Calculated properties

* rhombohedral CaVO₂ (calcium vanadium oxide) (R-3m), at a temperature of 600 K: r2SCAN+U κ_L along a in a single 100 nm grain 11 W/m-K, κ_L along b in a single 100 nm grain 11 W/m-K, c-axis κ_ph within one 100 nm crystallite 8.1 W/m-K
* P63mc BeO(10-10) on P42/mnm MgH2(101): r2SCAN+rVV10 with HSE06 band edges E_v(BeO) - E_v(MgH₂) -1.82 eV, E_c(BeO) - E_c(MgH₂) 2.90 eV
* tetragonal SrZnAsF (P4/nmm), holes in the valence band: r2SCAN + SOC (remark: The undoped crystal's own electrons and holes change the coefficient by 10 μV/K or more up to 10¹⁸ per cm³ at 900 K, and the second set's often at heavier doping and lower temperature too. Those values hang on the gap, and on giving electrons and holes the same relaxation time. r2SCAN usually makes a gap too narrow. HSE06 gives these bands a gap of 1.42 eV) highest power factor normalised by the relaxation time at 300 K 17 ×10¹⁰ W/(m K² s), highest power factor normalised by the relaxation time at 600 K 45 ×10¹⁰ W/(m K² s), highest power factor normalised by the relaxation time at 900 K 69 ×10¹⁰ W/(m K² s)
* tetragonal Fe₅Pt₄ intermetallic (I4/mmm): r2SCAN meta-GGA unscreened Drude plasma energy 5.21 eV, minimum principal-axis bare plasma energy ħω_p,min 4.87 eV, −ε′/ε″ (633 nm) 0.07, solar absorptance of an opaque sample 38 %, visible transmittance T_vis at a film thickness of 10 nm 17 %, width of the hyperbolic region 0.00 eV
* orthorhombic CuGe₂P₃ (Imm2): r2SCAN meta-GGA 400–700 nm absorption cross section per volume of a sphere in water in the small-particle limit 6.2 μm²/μm³, 700–1350 nm absorption cross section per volume of a sphere in water in the small-particle limit 1.2 μm²/μm³
* monoclinic Y₂BiSbSe₆ (Pm), keeping the Y₂BiSbS₆ lattice: r2SCAN meta-GGA softest optical mode frequency at q = 0 (negative if unstable) 52.89 cm⁻¹
* triclinic Ag₂PbP₂O₇ (P-1): r2SCAN meta-GGA B/G ratio 3.15, P-wave velocity V_P 2.95 km s⁻¹, S-wave velocity V_S 1.39 km s⁻¹, average sound velocity 1.57 km s⁻¹, Debye temp. 194 K, glass limit of κ_lat 0.55 W/m-K
* cubic Y₃Au₃Sb₄ (yttrium gold antimonide) (I-43d), Hᵢ defect, in the growth limit that most favours this defect: r2SCAN with HSE06 band edges charge-state +1 formation energy (E_F at the VB maximum) 0.81 eV, charge-state 0 formation energy (E_F at the VB maximum) 1.78 eV, charge-state -1 formation energy (E_F at the VB maximum) 2.92 eV
* triclinic Ag₂PdIrF₈ (silver palladium iridium fluoride) (P-1): HSE06 hybrid DFT theoretical E_gap 1.73 eV
* BaSbSe2F (P-1): HSE06 + SOC intrinsic S at 900 K -832 μV K⁻¹
* monoclinic AgPuO₄ (silver plutonium oxide) (C2/m): r2SCAN+U mean atomic volume 14.0 A^3/atom
* Sr3Ca4 (I4/mmm), (001) surface, 15.1 Å film: WC surface energy γ 0.63 J/m2
* AgAlO2 (Pna21), Sr on Ag's site, in equilibrium with the phases into which the crystal would decompose: r2SCAN with HSE06 band edges charge-state +1 formation energy (E_F at the VB maximum) -0.53 eV
* tetragonal K₂SeBr₆ (P4/mnc): HSE06 hybrid DFT theoretical smallest direct gap 2.83 eV, theoretical band gap with SOC 2.40 eV
* 2H-MoSe₂, n-type conduction: PBEsol on HSE06 bands + SOC 300 K drift mobility 160 cm2/V·s, density-of-states-weighted mobility at 300 K 450 cm2/V·s, diffusion coefficient D at 300 K 4.1 cm²/s, τ_m(300 K) 54 fs, percentage of resistivity due to acoustic-phonon scattering, rounded to the nearest 5 percent 15, conductivity effective mass at 300 K 0.59 m₀
* cubic ScMo₂ intermetallic (Fd-3m): r2SCAN with the coupling to phonons electronic heat capacity coefficient γ_el (r2SCAN functional) 11.13 mJ/(mol K²)
* orthorhombic BaCaZnP₂ (barium calcium zinc phosphide) (Cmc2₁): r2SCAN+rVV10 energy above hull (E_hull) 0.0 meV per atom, E_coh per atom 3.81 eV/atom, mass density 4.13 g/cm³
* tetragonal K₂NaIrF₆ (potassium sodium iridium fluoride) (I4/m), 193Ir Mössbauer effect: r2SCAN meta-GGA isomeric shift of iridium referred to Ir metal -3.04 mm/s
* rhombohedral LiIrAs₂O₆ (R3): TM (remark: doubtful: it relaxed to a cell whose proportions differ from the given one's by over 8%) mean atomic volume 11.2 A^3/atom
* cubic MgAgSn intermetallic (F-43m): r2SCAN meta-GGA DOS within ~0.2 eV of E_F 0.346 states/eV per atom, average Fermi velocity 10.21 10⁵ m/s, isotropically averaged Drude plasma energy 6.739 eV, bulk resistivity × MFP, directional mean 11.95 10⁻¹⁶ Ω m²
* orthorhombic Sc₂ZrNiAu₂Al₃ (Amm2): DFT-LDA DOS within ~0.2 eV of E_F 0.468 states/eV per atom
* Rb2ScPuO6 (Fm-3m): r2SCAN shifted to the HSE06 gap refractive index in the long-wavelength limit 2.28, high-frequency dielectric constant ε_∞ 5.20, RI at 589 nm 2.49, Abbe's number 5.5, energy at which direct absorption first reaches 1 per micrometre 2.84 eV, theoretical E_onset − E_g 0.03 eV
* cubic GeF₃ (Fm-3m): r2SCAN meta-GGA elastic modulus c11 145 GPa, elastic modulus c12 31.9 GPa, elastic modulus c44 7.5 GPa
* NiCr2O7 (P21/c): r2SCAN+U magnetic moment 0.00 μB/atom
* tetragonal Li₈N₂Te (I4₁md), holes in the valence band: HSE06 + SOC Seebeck coefficient α for a doping density of 1e+18/cm³ at 900 K 747 μV K⁻¹, Seebeck coefficient α for a doping density of 1e+19/cm³ at 900 K 549 μV K⁻¹, Seebeck coefficient α for a doping density of 1e+20/cm³ at 900 K 353 μV K⁻¹, Seebeck coefficient α for a doping density of 1e+21/cm³ at 900 K 172 μV K⁻¹
* wurtz-stannite Cu₂CdSiS₄: r2SCAN meta-GGA Frohlich parameter (hole) 0.86, Frohlich parameter (electron) 0.41
* low-temperature monoclinic BiPO₄: r2SCAN meta-GGA centroid of the Bi-projected phonon DOS 90 cm⁻¹, centroid of the P-projected phonon DOS 627 cm⁻¹, centroid of the O-projected phonon DOS 484 cm⁻¹
* TlPbSbCl6 (P-31c): r2SCAN+rVV10 energy separation ΔE to the next valence band 0.37 eV
* monoclinic RaPoO₃ (P2₁/m): r2SCAN+rVV10 shifted to the HSE06 gap refractive index n for 589 nm light polarised almost normal to the a–b plane 2.03, index of refraction along b at a wavelength of 589 nm 2.13, refractive index n at 8° from [100] (λ = 589 nm) 2.37
* La2Zr2O7 (Fd-3m), electrons: r2SCAN + SOC peak relaxation-time-normalized power factor at 300 K with S at least 100 μV K⁻¹ in absolute value 4.0 ×10¹⁰ W/(m K² s)
* rhombohedral Co₃PtCu intermetallic (R3m): r2SCAN meta-GGA magnetic moment 1.15 μB/atom
* monoclinic KHgIBr₂ (P2₁/m): r2SCAN+rVV10 shifted to the HSE06 gap index of refraction along b at a wavelength of 589 nm 1.98, refractive index n for 589 nm light polarised almost normal to the a–b plane 2.00, refractive index n at 5° from [100] (λ = 589 nm) 2.28